DFT results

crystal  symmetry  functional  result
In5P4As  R3m  PET-MAD-S 1.6 (machine-learned potential)  cell volume (hexagonal axes) 787.1 Å³; number of formula units Z 3
Fe5Pt3  P4/mmm  r2SCAN meta-GGA  conventional cell volume 107.4 Å³; number of atoms in the cell 8
yttrium indium gallium bromide YInGa2Br6  R3, #146  r²SCAN+rVV10  cell volume V (hexagonal axes, Z = 3) 1036 Å³; volume per atom 34.52 Å³
lead platinum tin oxide Pb2PtSn3O12  P2/c, #13  r²SCAN+rVV10  conventional cell volume 437.4 Å³; number of formula units Z 2
potassium magnesium yttrium nitride KMgYN2  P-4m2, #115  DFT (PBEsol)  cell volume V (Z = 1) 106.2 Å³
C11b MoSi2  -  revPBE  unit-cell volume (6 atoms) 82.18 Å³; volume per atom 13.70 Å³
copper germanide Cu5Ge2  R3m, #160  r2SCAN meta-GGA  cell volume V (hexagonal axes, 21 atoms) 280.3 Å³
Mn4Co4C  I4/mmm  r2SCAN meta-GGA  conventional cell volume (Z = 2) 204.1 Å³
V2In3 intermetallic  C2/m, #12  r²SCAN+SOC  cell volume V (10 atoms) 190.7 Å³
BePo  F-43m, #216  HSE06+D3  cell volume V 188.9 Å³; number of atoms in the cell 8; volume per atom 23.61 Å³
iron titanium oxide FeTiO2  R-3m, #166  r²SCAN+rVV10  unit cell volume (hexagonal axes, Z = 3) 116.6 Å³
orthorhombic SrHfO3  Pnma, #62  MACE-MPA-0 (machine-learned potential)  cell volume V 277.9 Å³; number of formula units Z 4